First-principles data

tetragonal MoHf2 (I4/mmm) by PBEsol -> resistivity times mean free path, ρλ (in the basal plane) 6.035 10⁻¹⁶ Ω m², resistivity times mean free path, ρλ (along c) 10.08 10⁻¹⁶ Ω m²
rhombohedral Lu2NS (R3m), in the unit cell of Sc2NS by PBEsol -> resistivity times mean free path, ρλ (in the basal plane) 11.99 10⁻¹⁶ Ω m², resistivity times mean free path, ρλ (along c) 46.23 10⁻¹⁶ Ω m²